compound; symmetry; system; theory; cell volume per atom [A^3/atom]
AsOF; P2_1; +0.5% isotropic strain within the (010) plane; rev-vdW-DF2; 16.6
Ba2LaBiO6; P2_1/c; -; DFT-r2SCAN; 17.1